First-principles data

According to r²SCAN+rVV10, HgIn2TeS3 in P1, No. 1 has a centroid of the occupied Te 5s PDOS (E_VBM = 0) of -10.46 eV, a number of 5p electrons per tellurium atom in filled states of 4.3, a centroid of the occupied Te 5p PDOS (E_VBM = 0) of -1.94 eV, a number of 3p electrons per sulfur atom in filled states of 4.7 and a centroid of the occupied S 3p PDOS (E_VBM = 0) of -2.44 eV.

According to DFT-r2SCAN, the (01-15) surface of K2SrCr2O8 in R-3m (ending in O over 2 O) has a computed band gap energy at the crystal face of 3.14 eV.

At the r²SCAN+rVV10 level, C8H8K2O8Zn in C2/c shows a first moment of the normalized potassium partial phonon density of states of 126 1/cm, a first moment of the normalized zinc partial phonon density of states of 184 1/cm, a first moment of the normalized hydrogen partial phonon density of states of 1658 1/cm, a first moment of the normalized carbon partial phonon density of states of 899 1/cm and a first moment of the normalized oxygen partial phonon density of states of 490 1/cm.

According to r²SCAN with HSE06 band edges, Ag vacancy in KAg5S3 in P-62c (site 6g at 0.47 0 0) has a (0/+1) CTL above the VBM of 0.12 eV, a (0/+1) CTL below the CBM of 1.09 eV, a (−1/0) CTL above the VBM of 0.14 eV and a (−1/0) CTL below the CBM of 1.06 eV.

At the r²SCAN+rVV10 shifted to the HSE06 gap level, C6H5Cl2NaO4S in P21/c, No. 14 shows a direct-transition absorption onset at α = 1 × 10⁴ cm⁻¹ of 4.79 eV, a computed excess of the optical onset over the energy gap of 0.00 eV, a direct-transition absorption onset at α = 10 × 10⁴ cm⁻¹ of 4.85 eV, a direct contribution to the absorption coefficient at 589 nm of 0.00 per μm and an ideal solar cell efficiency η (thickness L = 0.5 μm, direct absorption) of 0.0 %.

At the DFT-r2SCAN level, CuPtSbS2 in Cmc21, No. 36 shows an absolute value of eQV_zz/h at the antimony nucleus of 318 MHz and a highest pure quadrupole resonance frequency of antimony of 95.1 MHz.

At the DFT-r2SCAN level, Lu2MnO2Se2 in P-4m2, No. 115 shows a Néel temperature T_N of 200 K, a MFA critical temperature T_c of 531 K, a Weiss temperature of -596 K, a width of the magnon spectrum of 56 meV and a maximum magnon velocity v_max of 21 km/s.

At the r²SCAN+rVV10 level, FrPbI2Br in P4/mmm, No. 123 shows a computed minimum vertical gap between the valence and conduction bands of 1.62 eV, a bandgap calculated with spin–orbit coupling (SOC) of 0.41 eV and a computed smallest direct gap including spin–orbit coupling (SOC) of 0.41 eV.

According to DFT-r2SCAN, the (10-12) surface of InTaS2 in P-6m2 (ending in half a plane of S over TaS) has a vacuum work function of 4.72 eV.

At the r²SCAN+rVV10 level, Ga2AlSb3 in I-4m2, No. 119 (T = 300 K) shows a median mean free path (MFP) of heat-conducting phonons of 1000 nm, a median heat-carrier speed of 2.4 km/s and a median τ_ph (heat carriers) of 430 ps.

According to r²SCAN+U, AcCoF6 in C2/m has a largest sphere-integrated spin magnetic moment of 3.12 μB.

According to r²SCAN+rVV10, NaPrSnSe3 in C2, No. 5 has a bulk modulus of 42 GPa.

At the r²SCAN+rVV10 with HSE06 band edges level, an InI(010)/4H SiC(10-10) junction shows a valence band offset E_v(InI) − E_v(SiC) of 0.86 eV and a conduction band offset E_c(InI) − E_c(SiC) of -0.86 eV.

According to DFT-r2SCAN, ScPd2Pb in Fm-3m has an elastic stiffness C11 of 136 GPa, an elastic stiffness C12 of 115 GPa and an elastic stiffness C44 of 51.5 GPa.

At the r²SCAN+D3(BJ) level, an ultrathin sheet of InSbTe3 in Pnma, No. 62 (1L nanosheet) shows a surface IP of 5.04 eV.

According to r²SCAN+U, Fe2PaTiO6 in P1, No. 1 has a formation energy per atom of -2.71 eV/atom.

According to DFT-r2SCAN, RbCeCu2P2 in P-3m1, No. 164 has a net magnetization of 0.00 Bohr magnetons per atom.

At the r²SCAN+U level, SrFeSi4O10 in P4/ncc, No. 130 shows a Si-site V_zz of -3.01 ×10²¹ V/m² and a Si quadrupolar asymmetry parameter η_Q of 0.28.

At the DFT-HSE06 level, KScSn2Br8 in P2/m, No. 10 shows a computed minimum vertical gap between the valence and conduction bands of 3.02 eV, a bandgap calculated with spin–orbit coupling (SOC) of 2.92 eV and a computed smallest direct gap including spin–orbit coupling (SOC) of 2.96 eV.

According to DFT-HSE06, Be2SSe in P-4m2 (at 1.5 GPa) has a lowest zone-centre optic mode frequency (negative when imaginary) of 193.0 1/cm.

At the DFT-r2SCAN level, La2Au4Zn3Ge in P-4m2, No. 115 shows a 400–700 nm absorption cross section per volume of a sphere in water in the small-particle limit of 23 μm²/μm³ and a 700–1350 nm absorption cross section per volume of a sphere in water in the small-particle limit of 4.9 μm²/μm³.

According to DFT-r2SCAN, Ni2Rh3 in C2/m, No. 12 has a density of states at the Fermi energy of 1.27 per eV per atom.

At the DFT-r2SCAN level, SrRhZnIn in R3m shows a Zn-site V_zz of 8.09 ×10²¹ V/m², a Zn quadrupolar asymmetry parameter η_Q of 0.00, an absolute value of eQV_zz/h at the zinc nucleus of 23.9 MHz, a highest pure quadrupole resonance frequency of zinc of 7.16 MHz, an In-site V_zz of 0.21 ×10²¹ V/m² and an In quadrupolar asymmetry parameter η_Q of 0.00.

At the r²SCAN+rVV10 with HSE06 band edges level, a Ba3In2O6(001)/cubic CdS(100) junction shows a valence band offset E_v(Ba3In2O6) − E_v(CdS) of -0.207 eV and a conduction band offset E_c(Ba3In2O6) − E_c(CdS) of -0.202 eV.

At the r²SCAN shifted to the HSE06 gap+SOC level, PbLa2Br2 in R-3m, No. 166 shows a computed excess of the optical onset over the energy gap of 0.49 eV, a direct-transition absorption onset at α = 10 × 10⁴ cm⁻¹ of 0.80 eV, a direct contribution to the absorption coefficient at 589 nm of 24 per μm and an ideal solar cell efficiency η (thickness L = 0.5 μm, direct absorption) of 1.9 %.

According to DFT-HSE06, Al_Mg in ordered Mg0.75Zn0.25Se in P-43m, No. 215 has a (0/+1) CTL above the VBM of 3.20 eV and a (0/+1) CTL below the CBM of 0.05 eV.

According to DFT-HSE06, Sr3Ga2O6 in I4/mmm, No. 139 has a computed minimum vertical gap between the valence and conduction bands of 3.57 eV and a bandgap calculated with spin–orbit coupling (SOC) of 2.85 eV.

According to DFT-PBEsol, Ba2NaIn in Fm-3m, No. 225 has a lowest zone-centre optic mode frequency (negative when imaginary) of 48.93 1/cm.

According to DFT-r2SCAN, CrRhIr2 in Amm2, No. 38 has an average Bader charge of Cr of 1.09 e, an average Bader charge of Rh of -0.19 e and an average Bader charge of Ir of -0.45 e.

At the MGGAC level, YGa2 in P6/mmm, No. 191 shows a DOS within ~0.2 eV of E_F of 0.351 states/eV per atom and an average v_F of 6.849 10⁵ m/s.

At the DFT-r2SCAN level, Y3Au4In2 in Amm2, No. 38 shows a mean Bader atomic volume of yttrium of 15.6 Å³, a mean Bader atomic volume of gold of 27.1 Å³ and a mean Bader atomic volume of indium of 22.8 Å³.

According to DFT-r2SCAN, Sr2Pd2Pt in C2/c, No. 15 has a real part of the relative permittivity at 633 nm of 1.7 and an imaginary part of the relative permittivity at 633 nm of 15.